With revTPSS, we obtain for CaBiPO6 in P312 a harmonic average of the effective mass of holes over crystal directions of 4.098 m0.

Calculations on Sr3Ga3Ge2NbO14 in P321 with PBEsol (remark: doubtful) yield a harmonic average of the effective mass of holes over crystal directions of 3.185 m0.

Calculations on ordered Sn0.2Ge0.8Te in Cm (+2% strain applied along the [100] axis) with mBJ yield a harmonic average of the effective mass of holes over crystal directions of 0.076 m0.

Calculations on Na4Hg4TeSe3 in Cm with r2SCAN yield a harmonic average of the effective mass of holes over crystal directions of 0.595 m0, a highest Γ-point phonon frequency of the simulation cell of 225.8 cm^-1 and an energy relative to the composition-weighted average of NaHgSe and NaHgTe in their C2/m forms of 3.079 meV per atom.

Calculations on Sc2H2IBr3 in P3m1 with HSE06+D3 (remark: doubtful: two programs disagree under rev-vdW-DF2) yield a harmonic average of the effective mass of holes over crystal directions of 1.015 m0.

Calculations on Sr5MgSeS5 in Cm with PBEsol yield a harmonic average of the effective mass of holes over crystal directions of 0.492 m0, a VRH shear modulus G of 32.88 GPa, a Hill-averaged Young's modulus of 81.88 GPa, a highest Γ-point phonon frequency of the simulation cell of 249.5 cm^-1, an energy relative to the composition-weighted average of Sr5MgS6 and Sr5MgSe6 in their C2/m forms of 3.461 meV per atom and a ν_VRH of 0.245.

With LDA, we obtain for SrCu2O2 in I41/amd ([110] axis strained by +2.25%, remaining dimensions unchanged) a harmonic average of the effective mass of holes over crystal directions of 0.793 m0.

With PBEsol, we obtain for ordered Zr0.75Ti0.25O2 in Pmm2 a harmonic average of the effective mass of holes over crystal directions of 1.588 m0.

Calculations on PbSi4C5 in I-4m2 with PBEsol (remark: doubtful) yield a harmonic average of the effective mass of holes over crystal directions of 0.556 m0.

With vdW-DF2, we obtain for chalcopyrite CdSiAs2 in I-42d a harmonic average of the effective mass of holes over crystal directions of 0.084 m0.

With SCAN+rVV10, we obtain for CS2 in Pa-3 a harmonic average of the effective mass of holes over crystal directions of 1.555 m0.

With PBEsol, we obtain for K2Li2HfS4 in C2/m (remark: doubtful) a harmonic average of the effective mass of holes over crystal directions of 0.677 m0.

With PBEsol, we obtain for Ta2MoO8 in Cmm2 (at 10 GPa) a harmonic average of the effective mass of holes over crystal directions of 2.295 m0.

Calculations on CdInGaSe2Te2 in C2 with HSE06 yield a harmonic average of the effective mass of holes over crystal directions of 0.303 m0 and an energy relative to the composition-weighted average of CdGa2Se2Te2 and CdIn2Se2Te2 in their C2 forms of -1.521 meV per atom.

Calculations on Cs2Al2P2S in C2/m with PBEsol yield a harmonic average of the effective mass of holes over crystal directions of 0.608 m0, a VRH shear modulus G of 20.37 GPa, a Hill-averaged Young's modulus of 50.12 GPa, a ν_VRH of 0.230 and a longitudinal sound velocity v_l (polycrystalline) of 4.011 km s⁻¹.

With r2SCAN, we obtain for ordered AlP0.8Sb0.2 in I-4 a harmonic average of the effective mass of holes over crystal directions of 0.353 m0.

With r2SCAN, we obtain for GeSn4SeTe4 in I4mm a harmonic average of the effective mass of holes over crystal directions of 0.086 m0.

With rVV10, we obtain for Ge2H12B2N2 in P21/c (remark: doubtful) a harmonic average of the effective mass of holes over crystal directions of 1.567 m0.

With PBEsol, we obtain for Zn4Sb2IBr in I-4 a harmonic average of the effective mass of holes over crystal directions of 0.582 m0, a VRH shear modulus G of 13.46 GPa, a Hill-averaged Young's modulus of 35.66 GPa, an elastic stiffness c11 of 43.26 GPa and an elastic stiffness c12 of 30.36 GPa.

With r2SCAN, we obtain for ordered Mg0.6Zn0.4O in R-3m a harmonic average of the effective mass of holes over crystal directions of 1.128 m0.

With r2SCAN+D3(BJ), we obtain for SrGa2H6 in R3m (remark: doubtful) a harmonic average of the effective mass of holes over crystal directions of 1.160 m0.

With rev-vdW-DF2, we obtain for Pb2Ca2IBr7 in Cm a harmonic average of the effective mass of holes over crystal directions of 0.714 m0.

Calculations on SnY4S7 in P-3m1 with SCAN+rVV10 yield a harmonic average of the effective mass of holes over crystal directions of 1.319 m0.

Calculations on InS in Pnnm (-3% strain applied along the [100] axis) with GLLB-SC yield a harmonic average of the effective mass of holes over crystal directions of 0.661 m0.